| crystal | symmetry | functional | result |
|---|---|---|---|
| open-framework Si (Si24) | - | PET-OMAD-S (machine-learned potential) | unit cell volume (24 atoms) 517.3 Å³; volume per atom 21.56 Å³ |
| Ru3VY2 | Cmmm, #65 | r2SCAN | unit cell volume (24 atoms) 418.3 Å³ |
| Rb2Sb2TeSe3 | P1, #1 | MACE-MPA-0 (machine-learned potential) | unit-cell volume (8 atoms) 321.1 Å³ |
| Au2BaAs2 | C2/m, #12 | r2SCAN | volume of the conventional unit cell (20 atoms) 488.2 Å³ |
| Ta2Sn2O7 | Fd-3m, #227 | PBEsol | volume of the unit cell 1194 Å³; number of formula units Z 8 |
| LaBaS2F | P4/nmm, #129 | HSE06 | unit-cell volume 260.5 Å³; number of formula units Z 2 |
| Sn8Au2PdNi | I4/mmm, #139 | HSEsol | unit-cell volume (24 atoms) 540.8 Å³ |
| InAgS2 | R-3m, #166 | r2SCAN | unit cell volume (hexagonal axes, Z = 3) 239.3 Å³ |
| NaSeO2F | P21/m | PBEsol | unit cell volume 151.3 Å³; number of atoms in the cell 10 |
| Ru2TiSb | I4/mmm | r2SCAN | unit-cell volume (Z = 2) 123.7 Å³ |
| In2Si5 | R-3m, #166 | PBEsol | cell volume (hexagonal axes, 21 atoms) 399.2 Å³ |
| Gd3In5O12 | R-3 | r2SCAN | volume of the unit cell (hexagonal axes) 1691 Å³; number of atoms in the cell 120; volume per atom 14.09 Å³ |
| Co2BiLi3O6 | C2/m, #12 | PBE+U | cell volume (Z = 2) 248.4 Å³ |
| V3Ta2HfC6 | P4/mmm, #123 | HISS | cell volume V 121.1 Å³; number of atoms in the cell 12 |
| Cu2Co15Lu2 | R-3m, #166 | r2SCAN | unit cell volume (hexagonal axes, 57 atoms) 713.1 Å³ |
| Al2FeMnYC | Pmmm, #47 | PET-OMat-S (machine-learned potential) | unit cell volume (Z = 1) 84.08 Å³; volume per atom 14.01 Å³ |